DFT results

With DFT (r2SCAN), we obtain for Ag$_{3}$AlF$_{6}$ [P2$_{1}$/c, #14] a bulk over shear modulus of 8.18, a longitudinal sound speed of 3.68 km/s, a transverse sound speed of 1.19 km/s, a mean sound speed of 1.36 km/s, a Debye temperature of 171 K and a minimum lattice thermal conductivity of 0.60 W/(m K). Calculations on ScIn(BO$_{3}$)$_{2}$ [R-3, #148] with DFT (r2SCAN) yield a bulk over shear modulus of 2.12, a longitudinal sound speed of 7.96 km/s, a transverse sound speed of 4.28 km/s, a mean sound speed of 4.78 km/s, a Debye temperature of 655 K and a minimum lattice thermal conductivity of 1.9 W/(m K). With DFT (r2SCAN), we obtain for LaCu2AlGe [P4/nmm] (remark: metallic, and in good metals electrons carry most of the heat) a bulk over shear modulus of 1.70, a longitudinal sound speed of 5.15 km/s, a transverse sound speed of 2.95 km/s, a mean sound speed of 3.28 km/s, a Debye temperature of 371 K and a minimum lattice thermal conductivity of 0.89 W/(m K). With DFT (r2SCAN), we obtain for HoPdGa2 [Cmcm] (remark: metallic, and in good metals electrons carry most of the heat) a bulk over shear modulus of 1.97, a longitudinal sound speed of 4.43 km/s, a transverse sound speed of 2.44 km/s, a mean sound speed of 2.71 km/s, a Debye temperature of 308 K and a minimum lattice thermal conductivity of 0.75 W/(m K).